Simulation summary

We ran DFT (r2SCAN) on TiBi₂O₅ (space group #36) and found that its unit cell volume (32 atoms) is 496.7 Å³.

We ran DFT (r2SCAN) on Sc₂Y₂Ge₂N (space group #139) and found that its unit cell volume (Z = 2) is 279.5 Å³ and its volume per atom is 19.97 Å³.

We ran r²SCAN+rVV10 on ZnBr₂·2H₂O (space group #71) and found that its unit cell volume (Z = 6) is 814.3 Å³.

When Al₅IrCoTa (space group #25) is calculated with MACE-MPA-0 (machine-learned potential), the unit cell volume is 114.5 Å³ and the number of atoms in the cell is 8.